r²SCAN with HSE06 band edges run on Ga₄MgO₇ (C2/c), interstitial Mg (Mgᵢ), at the chemical potential limit most favorable to the defect (remark: further charges may be stable) finished: formation energy (EF = Eg/2) = -1.00 eV
r²SCAN with HSE06 band edges run on CdP₂ (I4₁22), P vacancy (VP), at the chemical potential limit most favorable to the defect (remark: further charges may be stable) finished: formation energy (EF = Eg/2) = 1.42 eV
r²SCAN+rVV10 with HSE06 band edges run on Ga₂BaSe₄ (Cccm), Ba vacancy (VBa), at the chemical potential limit most favorable to the defect (remark: further charges may be stable) finished: formation energy (EF = Eg/2) = 1.00 eV
r²SCAN+rVV10 with HSE06 band edges run on TaCuRb₂Se₄ (Fddd), interstitial H (Hᵢ), at the chemical potential limit most favorable to the defect finished: formation energy (EF = Eg/2) = 2.07 eV